Calculated properties

Calculations on MgZnNiF<sub>6</sub> (P-31c) with r2SCAN+U yield a vibrational entropy (50 K) of 9.0 J/(mol K), a vibrational entropy (100 K) of 41.4 J/(mol K), a vibrational entropy (200 K) of 122.4 J/(mol K), a vibrational entropy (298 K) of 190.8 J/(mol K), a vibrational entropy (600 K) of 333.0 J/(mol K) and a vibrational entropy (1000 K) of 444.6 J/(mol K).

In experiments on MgSO4·H2O (C2/c), the standard entropy is 126.3 J/(mol K) for MgSO4(H2O)1 (298 K). With r2SCAN, we obtain for kieserite (MgSO<sub>4</sub>·H<sub>2</sub>O) a vibrational entropy (50 K) of 6.3 J/(mol K), a vibrational entropy (100 K) of 27.9 J/(mol K), a vibrational entropy (200 K) of 76.5 J/(mol K), a vibrational entropy (298 K) of 119.7 J/(mol K), a vibrational entropy (600 K) of 224.1 J/(mol K) and a vibrational entropy (1000 K) of 318.6 J/(mol K).

With r2SCAN, we obtain for aluminum arsenate (AlAsO4) (P3<sub>1</sub>21) a vibrational entropy (50 K) of 9.6 J/(mol K), a vibrational entropy (100 K) of 29.4 J/(mol K), a vibrational entropy (200 K) of 69.6 J/(mol K), a vibrational entropy (298 K) of 105.0 J/(mol K), a vibrational entropy (600 K) of 186.6 J/(mol K) and a vibrational entropy (1000 K) of 256.8 J/(mol K).

Experiment gives FeV2O4 (Fd-3m) a standard entropy of 157 J/(mol K) (298 K). With r2SCAN+U, we obtain for FeV2O4 (I41/a) a vibrational entropy (50 K) of 5.6 J/(mol K), a vibrational entropy (100 K) of 24.5 J/(mol K), a vibrational entropy (200 K) of 74.9 J/(mol K), a vibrational entropy (298 K) of 122.5 J/(mol K), a vibrational entropy (600 K) of 227.5 J/(mol K) and a vibrational entropy (1000 K) of 312.2 J/(mol K).

Calculations on thallium formate (TlHCO2) (Pnna) with r2SCAN yield a vibrational entropy (50 K) of 31.5 J/(mol K), a vibrational entropy (100 K) of 65.5 J/(mol K), a vibrational entropy (200 K) of 111.5 J/(mol K), a vibrational entropy (298 K) of 141.0 J/(mol K), a vibrational entropy (600 K) of 201.5 J/(mol K) and a vibrational entropy (1000 K) of 254.0 J/(mol K).

Calculations on CuGaTeS (Cc) with r2SCAN yield a vibrational entropy (50 K) of 18.0 J/(mol K), a vibrational entropy (100 K) of 51.2 J/(mol K), a vibrational entropy (200 K) of 103.6 J/(mol K), a vibrational entropy (298 K) of 139.6 J/(mol K), a vibrational entropy (600 K) of 206.8 J/(mol K) and a vibrational entropy (1000 K) of 257.2 J/(mol K).

Calculations on Ag<sub>3</sub>(SeO<sub>4</sub>)F (P-43m) with r2SCAN yield a vibrational entropy (50 K) of 64.8 J/(mol K), a vibrational entropy (100 K) of 135.9 J/(mol K), a vibrational entropy (200 K) of 236.7 J/(mol K), a vibrational entropy (298 K) of 307.8 J/(mol K), a vibrational entropy (600 K) of 449.1 J/(mol K) and a vibrational entropy (1000 K) of 558.9 J/(mol K).

With r2SCAN+U+rVV10, we obtain for Mn(OH)Cl (Pnma) a vibrational entropy (50 K) of 10.0 J/(mol K), a vibrational entropy (100 K) of 29.2 J/(mol K), a vibrational entropy (200 K) of 64.4 J/(mol K), a vibrational entropy (298 K) of 91.6 J/(mol K), a vibrational entropy (600 K) of 148.0 J/(mol K) and a vibrational entropy (1000 K) of 193.2 J/(mol K).

Calculations on RbO<sub>2</sub>H<sub>2</sub>F (P-42<sub>1</sub>m) with r2SCAN yield a vibrational entropy (50 K) of 22.2 J/(mol K), a vibrational entropy (100 K) of 56.4 J/(mol K), a vibrational entropy (200 K) of 106.2 J/(mol K), a vibrational entropy (298 K) of 141.0 J/(mol K), a vibrational entropy (600 K) of 212.4 J/(mol K) and a vibrational entropy (1000 K) of 274.2 J/(mol K).

With r2SCAN+U, we obtain for Ba2MnO3 (C2/c) a vibrational entropy (50 K) of 19.8 J/(mol K), a vibrational entropy (100 K) of 60.0 J/(mol K), a vibrational entropy (200 K) of 129.0 J/(mol K), a vibrational entropy (298 K) of 179.4 J/(mol K), a vibrational entropy (600 K) of 277.8 J/(mol K) and a vibrational entropy (1000 K) of 352.8 J/(mol K).

Calculations on Be2(BO3)(OH)·H2O (P1) with r2SCAN+rVV10 yield a vibrational entropy (50 K) of 4 J/(mol K), a vibrational entropy (100 K) of 19 J/(mol K), a vibrational entropy (200 K) of 58 J/(mol K), a vibrational entropy (298 K) of 99 J/(mol K), a vibrational entropy (600 K) of 210 J/(mol K) and a vibrational entropy (1000 K) of 320 J/(mol K).

When MoS2 (P63/mmc) is measured, the standard entropy is 62.6 J/(mol K) (molybdenite, C7, 298.15 K). With r2SCAN+rVV10, we obtain for 2H-MoS2 (P63/mmc) a vibrational entropy (50 K) of 3.3 J/(mol K), a vibrational entropy (100 K) of 13.2 J/(mol K), a vibrational entropy (200 K) of 39.3 J/(mol K), a vibrational entropy (298 K) of 62.1 J/(mol K), a vibrational entropy (600 K) of 109.5 J/(mol K) and a vibrational entropy (1000 K) of 146.7 J/(mol K).